SrPtZn2Sn (Imm2) by r2SCAN meta-GGA => average atomic basin volume of strontium from Bader analysis 19.2 Å³, average atomic basin volume of platinum from Bader analysis 28.2 Å³, average atomic basin volume of zinc from Bader analysis 18.6 Å³, average atomic basin volume of tin from Bader analysis 24.7 Å³
hexagonal Mg₃GaN₃ (P6₃/mmc) by r²SCANh => computed minimum vertical band gap 1.063 eV
tetragonal Mg₅PdGa₄ (P4/mmm) by r2SCAN meta-GGA => bulk elastic modulus 60 GPa
Si₀.₅B₀.₃₁Ti₀.₁₉O₁.₈₄₅ glass by r²SCAN+rVV10 (remark: a learned potential made the glass) => phonon heat capacity C_v(100 K) in the harmonic approximation 0.282 kJ/(kg K), phonon heat capacity C_v(150 K) in the harmonic approximation 0.428 kJ/(kg K), phonon heat capacity C_v(200 K) in the harmonic approximation 0.553 kJ/(kg K), phonon heat capacity C_v(250 K) in the harmonic approximation 0.658 kJ/(kg K), phonon heat capacity C_v(300 K) in the harmonic approximation 0.747 kJ/(kg K), phonon heat capacity C_v(400 K) in the harmonic approximation 0.885 kJ/(kg K)
spinel mercury thiochromite by revPBE+D3 (remark: D3 may have made this false; the same as without the splitting, since it is a metal in revPBE+D3) => highest Γ-point phonon frequency including LO-TO splitting 386 cm-1
InGeS3 (P-31m) by r²SCAN+D3(BJ) (remark: without LO-TO splitting) => highest-frequency Γ mode without LO–TO splitting 393 cm-1
LaEuCuS3 (Pnma) by r2SCAN meta-GGA => Cu–S nearest-neighbor distance 2.31 Å, La–S nearest-neighbor distance 2.90 Å, Eu–S nearest-neighbor distance 2.98 Å
orthorhombic Ba₃(CO₃)Cl₄ (Pnma) by r2SCAN meta-GGA => C–O nearest-neighbor distance 1.28 Å, Ba–O nearest-neighbor distance 2.72 Å, Ba–Cl nearest-neighbor distance 3.10 Å